First-principles data

- MgSn2ZnTe4 [C2/m]: PET-MAD-S 1.6 (machine-learned potential) unit cell volume (16 atoms) 455.8 Å³